crystal	space group	system	method	remark	result
NbKCs₂Po₄	I4̄2m, #121	-	r²SCAN shifted to the HSE06 gap + spin-orbit coupling	-	index of refraction at 589 nm for light polarized perpendicular to the c-axis 2.61; c-axis refractive index at 589 nm 2.87
AlPSe₄	I222, #23	at 600 K	r²SCAN+rVV10	-	lattice thermal conductivity along the a axis 3.8 W m⁻¹ K⁻¹
Ag₆GeO₈S	I4₁/amd, #141	-	r²SCAN + spin-orbit coupling	The undoped crystal's own electrons and holes change the coefficient by 10 μV/K or more up to 10²⁰ per cm³ at 300 K, up to 10²⁰ at 600 K and up to 10²¹ at 900 K, and the second set's often at heavier doping and lower temperature too. Those values, of which some even have their sign reversed, hang on the gap, and on giving electrons and holes the same relaxation time. r2SCAN can close a real gap. HSE06 gives these bands a gap of 0.78 eV	a-axis Seebeck coefficient αa (undoped, T = 600 K) -27 μV/K; a-axis Seebeck coefficient αa (undoped, T = 900 K) -51 μV/K; c-axis Seebeck coefficient αc (undoped, T = 600 K) -109 μV/K; c-axis Seebeck coefficient αc (undoped, T = 900 K) -126 μV/K
GeAsTe₃	P3̄1m, #162	hole carriers	r²SCAN + spin-orbit coupling	The undoped crystal's own electrons and holes change the coefficient by 10 μV/K or more up to 10¹⁹ per cm³ at 600 K and up to 10²⁰ at 900 K, and the second set's often at heavier doping and lower temperature too. Those values, of which some even have their sign reversed, hang on the gap, and on giving electrons and holes the same relaxation time. r2SCAN usually makes a gap too narrow. HSE06 gives these bands a gap of 0.53 eV	maximum power factor per unit relaxation time (PF/τ) at 300 K 14 ×10¹⁰ W/(m K² s); maximum power factor per unit relaxation time (PF/τ) at 600 K 29 ×10¹⁰ W/(m K² s); maximum power factor per unit relaxation time (PF/τ) at 900 K 45 ×10¹⁰ W/(m K² s)